{"formula": "Cd4ZnS5", "sg": "I-4", "xc": "r²SCAN+rVV10", "cell volume V [Å³]": 474.6, "number of formula units Z": 2}
{"formula": "SrIr4Ga2Ge4", "sg": "I-42m", "xc": "SevenNet-0 (machine-learned potential)", "cell volume V [Å³]": 413.0, "number of atoms in the cell": 22}
{"formula": "Mo2SSe3", "sg": "P3m1", "xc": "PBE+D3(BJ)", "unit cell volume [Å³]": 114.2, "number of formula units Z": 1}
{"formula": "ZrN", "sg": "P63/mmc", "xc": "DFT (PBEsol)", "unit-cell volume (Z = 2) [Å³]": 49.14}
{"formula": "beta-PbO2", "sg": "P42/mnm", "xc": "r²SCAN+SOC", "unit-cell volume [Å³]": 84.43, "number of atoms in the cell": 6}
{"formula": "Cs3AgAuI5", "sg": "Cc", "xc": "r²SCAN+rVV10", "unit-cell volume (40 atoms) [Å³]": 1679, "volume per atom [Å³]": 41.98}
{"formula": "ScZnInO4", "sg": "R3m", "xc": "DFT (PBE)", "cell volume V (hexagonal axes, Z = 3) [Å³]": 274.8}
{"formula": "HfZn", "sg": "Cmcm", "xc": "r2SCAN meta-GGA", "unit cell volume [Å³]": 144.9, "number of atoms in the cell": 8}